Calculated properties

formula	symmetry	system	method	remark	result
orthorhombic MgHg<sub>2</sub>Zn<sub>3</sub>Te<sub>6</sub>	Pmm2, no. 25	under 3 GPa	DFT-PBEsol	-	hole mass (harmonic mean over directions) 0.161 m_e
triclinic C<sub>18</sub>H<sub>14</sub>O<sub>2</sub>Se<sub>2</sub>	P-1, no. 2	-	r2SCAN+D3(BJ)	doubtful	hole mass (harmonic mean over directions) 1.491 m_e
monoclinic C<sub>12</sub>H<sub>6</sub>N<sub>2</sub>O<sub>2</sub>S<sub>2</sub>	P2<sub>1</sub>/c, no. 14	under 6 GPa	TASK	-	hole mass (harmonic mean over directions) 1.776 m_e
orthorhombic Mg<sub>2</sub>SnO<sub>4</sub>	Cmc2<sub>1</sub>, no. 36	-	DFT-PBEsol	doubtful	hole mass (harmonic mean over directions) 1.740 m_e
triclinic In<sub>2</sub>PbS<sub>5</sub>	P1, no. 1	lattice parameters set to In<sub>2</sub>SnS<sub>5</sub> values	PBEsol+D3	-	hole mass (harmonic mean over directions) 0.713 m_e
monoclinic Gd<sub>3</sub>RbNa<sub>2</sub>S<sub>6</sub>	C2/m, no. 12	-	DFT-r2SCAN	-	hole mass (harmonic mean over directions) 0.541 m_e; shear modulus (Hill average) 27.73 GPa; Young's modulus (Hill average) 69.11 GPa; largest spin moment on one atom 6.997 μB; Poisson's ratio (Hill average) 0.246; longitudinal speed of sound in a polycrystal 4.348 km/s
tetragonal HfZr<sub>3</sub>S<sub>8</sub>	P-4m2, no. 115	-	DFT-PBEsol	doubtful	hole mass (harmonic mean over directions) 0.346 m_e
monoclinic C<sub>12</sub>H<sub>16</sub>ZnN<sub>2</sub>S<sub>8</sub>	C2/m, no. 12	-	HSE06+D3(BJ)	doubtful	hole mass (harmonic mean over directions) 2.045 m_e